Simulation summary

When Hf3TiN2 [Amm2] is calculated with PBEsol, the volume of the conventional unit cell is 171.9 Å³ and the number of atoms in the cell is 12.
When ZrPtGa [P6_3/mmc] is calculated with r2SCAN, the volume of the unit cell is 103.0 Å³ and the number of formula units Z is 2.
When SrAg3Ga2 [P6/mmm] is calculated with r2SCAN, the cell volume V is 125.1 Å³ and the number of formula units Z is 1.
When BiSb3Se4Te2 [Pm] is calculated with SevenNet-l3i5+D3(BJ) (machine-learned potential), the unit cell volume is 282.4 Å³ and the number of formula units Z is 1.
We ran r2SCAN on BaPbTiSe4 [P21/m] and found that its unit cell volume (14 atoms) is 429.3 Å³.
We ran PBEsol on Cr3GeC [Cmcm] and found that its cell volume (Z = 4) is 217.8 Å³.
We ran PBEsol on Ta2RuN3 [P-62m] and found that its unit cell volume (Z = 1) is 65.14 Å³.
When Zr3Sc5Pb8 [Cm] is calculated with r2SCAN, the unit cell volume (32 atoms) is 798.7 Å³.
When Na2SrO2 [P-3m1] is calculated with SevenNet-l3i5 (machine-learned potential), the cell volume V (5 atoms) is 78.04 Å³.
We ran r2SCAN on Ir2Al9 [P21/c] and found that its unit cell volume is 354.6 Å³ and its number of atoms in the cell is 22.
When MnCo4Ga3 [Pmmm] is calculated with PBEsol, the volume of the conventional unit cell is 92.24 Å³, the number of formula units Z is 1 and the volume per atom is 11.53 Å³.
When Ca3Ru2O9 [P-1] is calculated with r2SCAN, the volume of the unit cell (Z = 2) is 370.2 Å³ and the volume per atom is 13.22 Å³.
When In2Ga2AlN5 [C222_1] is calculated with PBE, the volume of the unit cell is 524.6 Å³, the number of formula units Z is 4 and the volume per atom is 13.11 Å³.
When Sc3FeGa5 [Amm2] is calculated with r2SCAN, the unit cell volume is 310.0 Å³ and the number of formula units Z is 2.
When TiTa3C4 [Pmmm] is calculated with optB88-vdW, the conventional cell volume (Z = 1) is 87.11 Å³.
We ran r2SCAN on FePd8Ga2 [C2/m] and found that its volume of the conventional unit cell is 321.9 Å³ and its number of atoms in the cell is 22.
We ran SevenNet-l3i5+D3(BJ) (machine-learned potential) on Cs3KS2 [P-4m2] and found that its unit cell volume (6 atoms) is 252.4 Å³.
When HfAlC2 [R-3m] is calculated with PBE, the unit cell volume (hexagonal axes, Z = 3) is 136.8 Å³.
We ran LDA+U on LaSn2O6 [I-42m] and found that its cell volume (18 atoms) is 253.4 Å³.
We ran PBEsol on Pb7Se6Te [C2/m] and found that its cell volume is 815.8 Å³ and its number of atoms in the cell is 28.
When BaPb3Te4 [Cmmm] is calculated with PET-OMAD-S (machine-learned potential), the unit cell volume (16 atoms) is 570.8 Å³.
When Pb3SnTe4 [P4/mmm] is calculated with r2SCAN, the unit cell volume is 274.2 Å³ and the number of formula units Z is 1.
When ScSbS [P4/nmm] is calculated with vdW-DF-cx, the volume of the unit cell (Z = 2) is 131.1 Å³.
We ran r2SCAN-L on MgNbCu4 [F-43m] and found that its unit cell volume is 332.9 Å³ and its number of atoms in the cell is 24.